CdS$_2$SeZn$_2$ in #44 | PBEsol | lowest optical phonon at the zone centre (negative if imaginary): 54.65 cm⁻¹
YPd$_3$ (100)/PbF$_4$ (001) stack | r2SCAN+rVV10 with HSE06 band edges (remark: this method failed a lab check: a barrier's change between two metals on one substrate) | electron barrier: 0.04 eV | hole barrier: 3.72 eV
N$_3$ScW in #161 | LDA | calculated smallest direct gap: 1.498 eV
NiRh$_2$Zn in #8 | HSE06 | calculated band gap: 0.0 eV
BaEu in #129 | r2SCAN | plasma frequency: 1.57 eV | rms Fermi velocity: 2.54 ×10⁵ m/s | resistivity times mean free path: 58.1 ×10⁻¹⁶ Ω m² | lowest plasma frequency: 0.54 eV | highest plasma frequency: 1.88 eV | resistivity times mean free path along best axis: 40.4 ×10⁻¹⁶ Ω m²
CdHK$_2$Sb in #11, (100) face, 21.2 Å film | PBEsol | surface energy: 0.2 J/m²
ordered In$_{0.25}$Ga$_{0.75}$Se$_{0.75}$S$_{0.25}$, zinc replacing gallium (Zn$_\text{Ga}$) (next to 1 In, 1 S and 2 Se) in a sheet, 1 in 12 | PBEsol | net spin moment of the cell: 1 μB | largest spin moment on one atom: 0.124 μB
CaPb$_2$S$_3$ in #71 | r2SCAN+rVV10 shifted to the HSE06 gap | calculated onset above band gap: 0.31 eV | onset of direct absorption at 10 per μm: 2.57 eV | direct absorption at 589 nm: 1.5 per μm | efficiency of an ideal solar cell 0.5 μm thick by direct absorption: 17.6 %
InN$_3$ScY in #156, -1.5% biaxial strain in the (10-10) plane | PBEsol | lowest optical phonon at the zone centre (negative if imaginary): 107.1 cm⁻¹ | mean lattice thermal conductivity at 300 K: 10.45 W/(m K) | lattice thermal conductivity across the c axis at 300 K: 11.79 W/(m K) | lattice thermal conductivity along the c axis at 300 K: 7.766 W/(m K) | mean lattice thermal conductivity at 300 K with a single isotope of each element: 10.46 W/(m K)
K4Cu2O3 in P-1 | r2SCAN+U | magnetic moment: 0.0 μB per atom
Cl$_8$CuNa$_2$Pu in #2 | r2SCAN+rVV10 | energy above hull: 45 meV/atom | cohesive energy: 3.48 eV/atom | density: 3.45 g/cm³ | formation energy with spin-orbit coupling: -1.779 eV/atom
Bi$_2$INdO$_4$ in #123 | r2SCAN | quadrupole coupling size (O): 4.64 MHz | highest NQR line (O): 1.27 MHz | field gradient Vzz (I): 9.58 ×10²¹ V/m² | field gradient's asymmetry (I): 0.00 | quadrupole coupling size (I): 159 MHz | highest NQR line (I): 47.8 MHz